Simulation summary

ordered Ga₀.₁₂₅Al₀.₈₇₅Sb (P3m1, No. 156) was studied in GGA-PBEsol, where its calculated direct gap E_g,dir equals 0.542 eV.
Within DD-RSH-CAM, C₂₀H₈N₂S₄ (P2₁/c, No. 14) (P = 2 GPa) is found to have a calculated direct gap E_g,dir of 3.377 eV.